Computed values

| formula | space group | case | theory | result | measured |
|---|---|---|---|---|---|
| O6PbTh2Y2 | I4/mmm | - | DFT (r2SCAN) | density 8.12 g/cm³; energy above competing phases 18 meV/atom; cohesive energy 7.18 eV/atom; states at Fermi level 0.11 per eV per atom | - |
| Na5U3O12 | R-3 | no spin | DFT (r2SCAN) | density 5.92 g/cm³; cohesive energy 5.52 eV/atom; states at Fermi level 0.761 per eV per atom | - |
| VO | Pmmn | - | r²SCAN+rVV10 | density 5.78 g/cm³; cohesive energy 6.17 eV/atom | VO (Fm-3m): cohesive energy = 1195 kJ/mol (heats of formation); VO (rock-salt, Fm-3m): density = 5.758 g/cm³ (287 K) |
| F6GaV | R-3 | - | r²SCAN+rVV10 | density 4.22 g/cm³; energy above competing phases 5 meV/atom; cohesive energy 4.78 eV/atom | - |
| MgRhRuSb | P4/nmm | - | DFT (r2SCAN) | density 9.44 g/cm³; cohesive energy 4.43 eV/atom; states at Fermi level 0.29 per eV per atom | - |
| SrHf(BO3)2 | R-3 | - | DFT (r2SCAN) | density 5.25 g/cm³; energy above competing phases -14 meV/atom; cohesive energy 6.96 eV/atom | - |
| CsCuSe | Cmcm | - | DFT (r2SCAN) | density 3.72 g/cm³ | - |
| cinnabar HgTe | - | - | r²SCAN+D4 | density 8.66 g/cm³; energy above competing phases 23 meV/atom | HgTe (F-43m): density = 8.079 g/cm³ (single crystal, 290 K) |
| Ni5Si3 | Pbam | - | DFT-PBE | density 7.09 g/cm³; cohesive energy 5.16 eV/atom; states at Fermi level 0.55 per eV per atom | - |
| NaNbSi2O7·3H2O | P1 | - | DFT (r2SCAN) | density 2.86 g/cm³; energy above competing phases 32 meV/atom; cohesive energy 4.99 eV/atom | - |
| CaHAsO4·2H2O | Cc | - | r²SCAN+rVV10 | density 2.84 g/cm³; energy above competing phases 1 meV/atom; cohesive energy 4.22 eV/atom | density = 2.703 g/cm³ (pharmacolite, calculated from measured cell, X-ray cell) |
| B2Ir3U | P6/mmm | - | r²SCAN+rVV10 | density 17.26 g/cm³; energy above competing phases -36 meV/atom; cohesive energy 7.49 eV/atom; states at Fermi level 0.46 per eV per atom | - |
| Mn4P2Sc2Si | Amm2 | - | DFT (r2SCAN) | density 4.94 g/cm³; cohesive energy 4.40 eV/atom; states at Fermi level 0.41 per eV per atom | - |
| RuRh8 | I4/mmm | - | DFT (r2SCAN) | density 12.45 g/cm³; energy above competing phases -2 meV/atom; cohesive energy 5.52 eV/atom; states at Fermi level 1.02 per eV per atom | - |
| La2NpO6 | C2/m | - | DFT (r2SCAN) | density 7.82 g/cm³; cohesive energy 6.76 eV/atom | - |
| L10 HgTi | P4/mmm | - | DFT-PBEsol | density 11.53 g/cm³; states at Fermi level 1.19 per eV per atom | - |
| Li2Mo3Ir15 | C2/m | - | DFT-PBEsol | density 19.04 g/cm³; states at Fermi level 0.67 per eV per atom | - |
| OsSc2W3 | R-3m | - | DFT (r2SCAN) | density 12.87 g/cm³; energy above competing phases 89 meV/atom; cohesive energy 6.81 eV/atom; states at Fermi level 0.56 per eV per atom | - |
| AgAs4KZn | I-4m2 | - | r²SCAN+rVV10 | density 4.79 g/cm³; energy above competing phases 171 meV/atom; cohesive energy 2.69 eV/atom; states at Fermi level 0.24 per eV per atom | - |
| BeF4Mg | Pmn21 | - | DFT-PBE | density 2.84 g/cm³; energy above competing phases 52 meV/atom; cohesive energy 4.98 eV/atom | - |
| Al2N2O2Si | P21/m | - | DFT-PBE | density 2.97 g/cm³; energy above competing phases 45 meV/atom; cohesive energy 6.02 eV/atom | Al2N2O2Si (β, P63/m): density = 3.046 g/cm³ (calculated from lattice parameters) |
| CaHo5IO12 | P1 | - | DFT-PBE | density 7.45 g/cm³; energy above competing phases -54 meV/atom | - |
| NbO6Sr2Ta | P4/mcc | - | DFT (r2SCAN) | density 6.91 g/cm³; energy above competing phases 43 meV/atom; cohesive energy 6.62 eV/atom; states at Fermi level 0.25 per eV per atom | - |
| Rb2KNaO2 | Ibam | - | DFT-PBE | density 3.39 g/cm³; energy above competing phases 22 meV/atom; cohesive energy 2.60 eV/atom | - |
| Li2MgO4Pb | I-4m2 | - | DFT (r2SCAN) | density 6.17 g/cm³; energy above competing phases 11 meV/atom; cohesive energy 4.30 eV/atom | - |
| Ag2Cu2Ga6O9 | P21/m | - | DFT (r2SCAN) | density 6.82 g/cm³; energy above competing phases 48 meV/atom; cohesive energy 4.55 eV/atom; states at Fermi level 0.07 per eV per atom | - |
| Mo2AuGeC | P3m1 | - | DFT-PBE | density 10.73 g/cm³; energy above competing phases 129 meV/atom; cohesive energy 5.43 eV/atom; states at Fermi level 0.59 per eV per atom | - |
| ZrNiGe | Pnma | - | DFT-PBE | density 7.80 g/cm³; energy above competing phases -71 meV/atom; cohesive energy 5.69 eV/atom; states at Fermi level 0.21 per eV per atom | - |
| YbZn | Cmcm | - | DFT (r2SCAN) | density 8.32 g/cm³; energy above competing phases 61 meV/atom; cohesive energy 2.05 eV/atom; states at Fermi level 1.31 per eV per atom | - |
| Ir2MnSn | I4/mmm | - | DFT (r2SCAN) | density 15.01 g/cm³; energy above competing phases 34 meV/atom; cohesive energy 5.51 eV/atom; states at Fermi level 0.26 per eV per atom | - |
| F7MnRbZr | Cmcm | - | DFT-PBE | density 3.84 g/cm³; energy above competing phases -6 meV/atom; cohesive energy 5.08 eV/atom | - |
| BaPt2Si2 | P4/nmm | - | DFT-PBE | density 9.64 g/cm³; cohesive energy 5.23 eV/atom; states at Fermi level 0.50 per eV per atom | - |